Simulation summary

* monoclinic KPuO5P (space group C2/c, #15): r2SCAN+U M_tot 4.0 μB per formula unit
* monoclinic WCuPb2O6 (space group C2/m, #12): OFR2 (remark: another spin order may be lower) magnetic moment 1.00 μB/formula unit
* Ba3FeTaNbO9 (space group P3m1): PBEsol (remark: another spin order may be lower) total spin moment 4.00 μB per formula unit
* TiNiP (space group Pnma): PBE total spin moment per formula unit 0.00 μB
* monoclinic AlAuF8 (space group C2/m, #12): r2SCAN+rVV10 net magnetic moment 0.00 μB/formula unit
* tetragonal CuCaRb2F6 (space group P4/mmm, #123): r2SCAN net moment 0.00 μB/formula unit
* CsNaF2 (space group Cmcm): r2SCAN+rVV10 net moment per formula unit 0.00 μB
* Pd3B7O13Br (space group R3): r2SCAN (remark: the magnetic order is undecided) total spin moment per formula unit 3.00 μB